1. TlTaO2I2 [Amm2]: r²SCAN+rVV10 volume 25.3 Å³ per atom
2. ordered Hf0.5Ti0.5N [R-3m]: PBEsol calculated band gap 0.00 eV
3. Sc2BrCl2 [C2/m]: r2SCAN density 3.08 g/cm³, energy above competing phases 39 meV/atom, cohesive energy 4.26 eV/atom
4. Li2C [C2/m]: r2SCAN formation energy 0.06 eV per atom
5. CoTcF6 [R-3]: r²SCAN+U formation energy -2.45 eV per atom
6. ordered Sr0.75Ca0.25 [Pm-3m]: PBEsol calculated band gap 0.00 eV
7. Ba2CuTeO6 [I4/mmm]: PBEsol (remark: doubtful) lattice constant c 8.320 Å
8. SiC [Cmmm], [010]–[100] shear strain: +2.25%: LDA calculated band gap 0.00 eV [experimental value: unstrained SiC (4H, P63mc): band gap 3.26 eV (indirect)]